Simulation summary

tetragonal Au(BF<sub>4</sub>)F (space group #85) / r2SCAN and HSE06 / ion-clamped dielectric constant 2.93 / ionic permittivity 3.39 / n 1.71 / refractive index anisotropy (Δn) 0.570 / normal-incidence reflectivity from ε<sub>∞</sub> 0.069 / electronic polarisability 8.53 Å³ per formula unit
BaSrAg2Se2F2 (space group P4mm) / hybrid DFT (HSE06) / ion-clamped dielectric constant 4.92 / n 2.22 / refractive index anisotropy (Δn) 0.255 / normal-incidence reflectivity from ε<sub>∞</sub> 0.143 / electronic polarisability 23.1 Å³ per formula unit
orthorhombic Mg<sub>3</sub>WN<sub>4</sub> (space group #31) / DFT (r2SCAN) / ion-clamped dielectric constant 4.57 / lowest optical phonon frequency ω<sub>opt</sub>(Γ) 124 cm-1 / highest zone-centre phonon wavenumber with the longitudinal-optical (LO) correction 917 cm-1
orthorhombic K<sub>2</sub>CoSe<sub>2</sub> (space group #72) / hybrid DFT (HSE06) / ion-clamped dielectric constant 4.09 / n 2.02 / refractive index anisotropy (Δn) 0.260 / normal-incidence reflectivity from ε<sub>∞</sub> 0.114 / electronic polarisability 17.1 Å³ per formula unit
orthorhombic calcium magnesium oxide (CaMgO<sub>2</sub>) (space group #59) / hybrid DFT (HSE06) / ion-clamped dielectric constant 3.26 / n 1.81 / refractive index anisotropy (Δn) 0.019 / normal-incidence reflectivity from ε<sub>∞</sub> 0.082 / electronic polarisability 4.75 Å³ per formula unit
Na3NpO4 (space group Fmmm) / hybrid DFT (HSE06) / ion-clamped dielectric constant 3.28 / n 1.81 / refractive index anisotropy (Δn) 0.116 / normal-incidence reflectivity from ε<sub>∞</sub> 0.083 / electronic polarisability 10.9 Å³ per formula unit
orthorhombic rubidium germanium iodide (RbGeI<sub>3</sub>) (space group #19) / hybrid DFT (HSE06) / ion-clamped dielectric constant 5.02 / n 2.24 / refractive index anisotropy (Δn) 0.213 / normal-incidence reflectivity from ε<sub>∞</sub> 0.147 / electronic polarisability 26.1 Å³ per formula unit
MgP2 (space group P43212) / hybrid DFT (HSE06) / ion-clamped dielectric constant 6.53 / n 2.56 / refractive index anisotropy (Δn) 0.178 / normal-incidence reflectivity from ε<sub>∞</sub> 0.191 / electronic polarisability 10.7 Å³ per formula unit
monoclinic nickel metavanadate (NiV<sub>2</sub>O<sub>6</sub>) (space group #12) / r2SCAN+U and HSE06 / ion-clamped dielectric constant 5.00 / ionic permittivity 7.83 / n 2.24 / refractive index anisotropy (Δn) 0.217 / normal-incidence reflectivity from ε<sub>∞</sub> 0.146 / electronic polarisability 13.6 Å³ per formula unit
CsVO3 (space group Pbcm) / hybrid DFT (HSE06) / ion-clamped dielectric constant 2.97 / n 1.72 / refractive index anisotropy (Δn) 0.059 / normal-incidence reflectivity from ε<sub>∞</sub> 0.071 / electronic polarisability 9.20 Å³ per formula unit
tetragonal CuMg<sub>6</sub>ZnO<sub>8</sub> (space group #123) / hybrid DFT (HSE06) / ion-clamped dielectric constant 3.49 / n 1.87 / refractive index anisotropy (Δn) 0.000 / normal-incidence reflectivity from ε<sub>∞</sub> 0.091 / electronic polarisability 16.2 Å³ per formula unit
rhombohedral Zn<sub>2</sub>V<sub>3</sub>O<sub>8</sub> (space group #166) / r2SCAN+U and HSE06 (remark: has imaginary modes) / ion-clamped dielectric constant 5.31 / n 2.31 / refractive index anisotropy (Δn) 0.523 / normal-incidence reflectivity from ε<sub>∞</sub> 0.156 / electronic polarisability 19.9 Å³ per formula unit / max. polar LO freq. 755 cm-1
rock-salt potassium hydride / DFT (r2SCAN) / ion-clamped dielectric constant 2.57 / ionic permittivity 4.54 / n 1.60 / refractive index anisotropy (Δn) 0.000 / normal-incidence reflectivity from ε<sub>∞</sub> 0.054 / electronic polarisability 3.72 Å³ per formula unit [measured: refractive index = 1.453 (at 589 nm, 298 K)]
tetragonal YCu<sub>2</sub>ScO<sub>2</sub>Se<sub>2</sub> (space group #99) / DFT (r2SCAN) / ion-clamped dielectric constant 7.84 / ionic permittivity 20.5 / n 2.80 / refractive index anisotropy (Δn) 0.191 / normal-incidence reflectivity from ε<sub>∞</sub> 0.224 / electronic polarisability 20.7 Å³ per formula unit
orthorhombic Ga<sub>2</sub>AlN<sub>3</sub> (space group #36) / r2SCANh / ion-clamped dielectric constant 4.76 / lowest optical phonon frequency ω<sub>opt</sub>(Γ) 162 cm-1 / highest zone-centre phonon wavenumber with the longitudinal-optical (LO) correction 835 cm-1
Ba5Nb4O15 (space group P-3m1) / HSE06+D3 / ion-clamped dielectric constant 4.42